When a self-trapped electron in Mg4SnSe6 [Cc] is calculated with r2SCAN+rVV10, the energy level below the conduction band minimum is 0.93 eV and the strain energy of the distorted lattice is 0.93 eV.